Simulation summary

r²SCAN run on Zn13La (Fm-3c) finished: volume of the unit cell (Z = 8) = 1749 Å³